## α-Al2O3 (R-3c), C on Al's site next to Ca on Al's site
HSE results
pair binding energy (energy cost of separating the pair) for C_Al^{+2} + Ca_Al^{+1} -> (C_Al-Ca_Al)^{+3}: 0.71 eV
pair binding energy (energy cost of separating the pair) for C_Al^{+1} + Ca_Al^{0} -> (C_Al-Ca_Al)^{+1}: 1.17 eV
pair binding energy (energy cost of separating the pair) for C_Al^{+1} + Ca_Al^{-1} -> (C_Al-Ca_Al)^{0}: 1.12 eV
pair binding energy (energy cost of separating the pair) for C_Al^{0} + Ca_Al^{-1} -> (C_Al-Ca_Al)^{-1}: 0.62 eV
pair binding energy (energy cost of separating the pair) for C_Al^{-1} + Ca_Al^{-1} -> (C_Al-Ca_Al)^{-2}: 0.25 eV

## Ir5Pt (Cmmm)
GGA-PBEsol results
Debye temperature from elastic wave velocities: 415.6 K

## Zr6PtGa (No. 200)
r²SCAN results
total spin magnetization with SOC: 0.77 μB per formula unit

## Sc4GaPSe2 (P2/m)
r²SCAN results
colour parameter L*: 68
color coordinate a*: 2
CIELAB b*: 4
chroma (C*ab): 4

## Fe7TaO12 (No. 12)
r²SCAN results
formation enthalpy: -1.81 eV/atom

## NbTe3 (Cmcm)
r2SCAN+rVV10 results
electric field gradient Vzz at Nb: 6.44 ×10²¹ V/m²
EFG asymmetry (Nb): 0.08
absolute value of eQV_zz/h at the niobium nucleus: 49.9 MHz
frequency of the uppermost Nb NQR line: 8.30 MHz

## Y2Ta4Co3C3 (C2/c)
r²SCAN results
total magnetic moment per atom: 0.11 μB per atom

## NiIrGe3 (Pnma)
r²SCAN results
V/N: 15.8 Å^3/atom